formula & symmetry & case & theory & remark & result \\
\hline
Fe$_{45}$Co$_{28}$Ta$_{12}$B$_{15}$ glass & - & - & DFT (r2SCAN) & a learned potential made the glass & mass density 9.54 g/cm^3 \\
Mn$_2$Fe$_2$PtNi$_3$ & C2/m & - & hybrid DFT (HSE06) & doubtful: it includes the strain energy of another functional's geometry & heat of formation -0.13 eV/atom \\
CdI2-type TiTe$_2$ & - & substitutional niobium on the titanium site, on 1 of 9 sublattice sites & r2SCAN+D3(BJ) & - & density of electronic states g(E) within roughly 0.4 eV on either side of the Fermi level 0.481 states/eV per atom \\
Zr$_3$ZnAl$_2$ & P4/mmm & - & DFT (r2SCAN) & - & plasma frequency 4.45 eV; v$_F$,rms 3.82 ×10⁵ m/s; product of resistivity and mean free path 10.6 ×10⁻¹⁶ Ω m²; lowest free-carrier plasma energy 3.07 eV; plasma frequency along the direction where it is highest 4.99 eV; ρλ product along the best axis 8.36 ×10⁻¹⁶ Ω m² \\
Ag$_3$Ga & Imm2 & - & DFT (r2SCAN) & - & K$_0$ 98 GPa \\
Ba2SrPd & Immm & (010) surface & RPBE & - & O adsorption energy (RPBE) -2.01 eV \\
Sc$_3$AsO$_7$ & C222$_1$ & - & DFT (r2SCAN) & - & elastic constant C$_{44}$ 123 GPa; elastic constant C$_{55}$ 146 GPa; elastic constant C$_{66}$ 78.4 GPa \\
ZnBeS$_2$ & Cm & - & hybrid DFT (HSE06) & - & computed bandgap 4.48 eV \\